Computed values

Compound & Space group & Theory & Result \\
\hline
MnNi2Rh & P4/mmm & r²SCAN & product of resistivity and electron mean free path along the least favourable axis 7.34 ×10⁻¹⁶ Ω m²; degree of spin polarization of the current 26 % \\
Y2MgCu2 & P4/mbm & r²SCAN & product of resistivity and electron mean free path along the least favourable axis 12.3 ×10⁻¹⁶ Ω m² \\
Ni8Rh2Ge & C2/m & r²SCAN & product of resistivity and electron mean free path along the least favourable axis 13.0 ×10⁻¹⁶ Ω m²; degree of spin polarization of the current 52 % \\
BaAg3Al2 & Cmcm & r²SCAN & product of resistivity and electron mean free path along the least favourable axis 26.5 ×10⁻¹⁶ Ω m² \\
SrNi4Ga6 & P-6m2 & r²SCAN & product of resistivity and electron mean free path along the least favourable axis 26.4 ×10⁻¹⁶ Ω m² \\
Mg2Ni2RhZn5 & P4/mbm & r²SCAN & product of resistivity and electron mean free path along the least favourable axis 17.8 ×10⁻¹⁶ Ω m² \\
La2ZnAl & P4/mmm & r²SCAN & product of resistivity and electron mean free path along the least favourable axis 17.1 ×10⁻¹⁶ Ω m² \\
VRh3Pt2 & Cmmm & r²SCAN & product of resistivity and electron mean free path along the least favourable axis 13.2 ×10⁻¹⁶ Ω m² \\
La4IrIn2 & C2/m & r²SCAN & product of resistivity and electron mean free path along the least favourable axis 27.1 ×10⁻¹⁶ Ω m² \\
La5ZnGe2 & I4/mcm & r²SCAN & product of resistivity and electron mean free path along the least favourable axis 45.7 ×10⁻¹⁶ Ω m²; degree of spin polarization of the current 2 % \\
SmNiSi2 & Cmcm & r²SCAN & product of resistivity and electron mean free path along the least favourable axis 21.3 ×10⁻¹⁶ Ω m² \\
Ni2BiTe & Pbcm & r²SCAN & product of resistivity and electron mean free path along the least favourable axis 16.2 ×10⁻¹⁶ Ω m² \\
Sr2LaAu & P4mm & r²SCAN & product of resistivity and electron mean free path along the least favourable axis 200 ×10⁻¹⁶ Ω m² \\
Ba2MnPd4As3 & P-4m2 & r²SCAN & product of resistivity and electron mean free path along the least favourable axis 56.3 ×10⁻¹⁶ Ω m² \\
DyIrSi & Pnma & r²SCAN & product of resistivity and electron mean free path along the least favourable axis 33.9 ×10⁻¹⁶ Ω m² \\
La11Cu4Zn9 & Cmmm & r²SCAN & product of resistivity and electron mean free path along the least favourable axis 52.6 ×10⁻¹⁶ Ω m² \\